1. Rb(O2)4F6 (No. 2): r2SCAN+rVV10 closest O–O contact distance 1.17 Å, closest O–F contact distance 1.73 Å, closest F–F contact distance 1.93 Å, closest Rb–F contact distance 2.89 Å
2. Cl in an interstitial site at the interface between ScSi(010) and the Si(001) substrate, impurity sheet density 1.69×10¹⁴ cm⁻²: r2SCAN (remark: another sort of site lies lower; the Fermi level reaches a band edge; a lone dopant may differ; an idealized interface; this method failed its lab check) ΔΦBn (doped − undoped) 0.02 eV
3. K8Pb2O7(O2) (No. 1): HSE06 calculated minimum vertical gap between the valence and conduction bands 2.64 eV, calculated Eg (with SOC) 2.66 eV
4. Gd2Te4SO14 (P-1): r2SCAN magnetization M 0.0 μB per atom
5. MnFeTi(PO4)3 (No. 161): HSE06 max. abs. magnetic moment per Mn atom (within atomic spheres) 4.34 μ_B, max. abs. magnetic moment per Fe atom (within atomic spheres) 4.04 μ_B
6. ScMgPt2 (No. 65): r2SCAN abs(CQ) for Mg 1.75 MHz, highest-frequency Mg NQR line 0.509 MHz
7. IrPS (No. 198), Br_{S}: r2SCAN with HSE06 band edges (remark: further charges may be stable) (+/0) donor level above the valence band 2.26 eV, (+/0) donor level below the conduction band 0.45 eV
8. MgSi2C2 (R-3m): r2SCAN crystal density 3.08 g/cm^3, decomposition energy ΔEd (compound minus competing phases) 91 meV per atom, cohesive energy of the solid 5.40 eV atom⁻¹
9. Mn2Co3Si (P63/mmc): r2SCAN average DOS within approximately ±0.4 eV of the Fermi level 0.677 states/eV per atom, electron spin polarization in an energy window around EF -50.63 %, arithmetic mean of the Voigt and Reuss shear moduli 83.39 GPa, Hill-averaged Young's modulus 213.7 GPa, second-order elastic constant C11 300.3 GPa, second-order elastic constant C12 114.1 GPa
10. VSb2 (No. 70): r2SCAN average net Bader charge per V atom 0.82 e, average net Bader charge per Sb atom -0.41 e
11. Ca3HgCl8 (No. 166): HSE06 calculated minimum vertical gap between the valence and conduction bands 3.65 eV, calculated Eg (with SOC) 3.61 eV, calculated SOC-corrected minimum direct gap 3.61 eV
12. YHfInAl (No. 99): MS-B86bl E_form -0.3 eV atom⁻¹
13. La5PSb4(001) (No. 139), thickness t = 15.9 Å: r2SCAN+D4 average DOS within approximately ±0.2 eV of the Fermi level 0.088 states/eV per atom
14. K2Gd2Sb2Se9 (No. 12): r2SCAN+rVV10 calculated minimum vertical gap between the valence and conduction bands 1.24 eV, calculated Eg (with SOC) 1.10 eV
15. ferroelectric orthorhombic HfO2(110)/cubic NiAl(110) interface: r2SCAN+rVV10 (remark: an idealized interface; this method failed its lab check) inverse interface capacitance with both electronic and lattice screening 0.8 m²/F, interface contribution to EOT (relaxed ions) 0.3 Å
16. tilasite (CaMg(AsO4)F), V_{As}: r2SCAN with HSE06 band edges (2+/+) double donor level above the valence band 2.17 eV, (2+/+) double donor level below the conduction band 4.15 eV, (+/0) donor level above the valence band 3.00 eV, (+/0) donor level below the conduction band 3.32 eV
17. BiRhO3 (No. 161): r2SCAN closest Rh–O contact distance 2.05 Å, closest Bi–O contact distance 2.37 Å
18. Ba12RhPt5 (No. 12): r2SCAN+rVV10 avg. Bader vol. (Ba) 44.2 Å³, avg. Bader vol. (Rh) 41.5 Å³, avg. Bader vol. (Pt) 43.4 Å³
19. FeIr6Cu (No. 123): PBEsol+DMFT largest persistent d-electron local moment in the paramagnet 0.826 μ_B, largest unscreened (instantaneous) d-shell local moment 2.018 μ_B, quasiparticle mass enhancement factor m*/mb 1.185
20. KNa2AsO4 (No. 23), fixed KAg2AsO4 cell: HSE12s calculated lowest direct band-gap energy E_dir 5.950 eV
21. Au2In3Ga (No. 115): r2SCAN reflectivity at 450 nm 79 %, reflectivity at 550 nm 72 %, reflectivity at 633 nm 67 %, reflectivity at 650 nm 66 %
22. K2SeF6 (No. 164): r2SCAN hull distance 13 meV per atom, cohesive energy of the solid 3.44 eV atom⁻¹, crystal density 3.35 g/cm^3
23. C24H22O4 (No. 2): HSE06 calculated E_gap 4.0 eV
24. NbOClBr2 (No. 5), uniaxial strain ε = -0.8% along [100]: HSE06+D3(BJ) volume per atom 24 Å³ per atom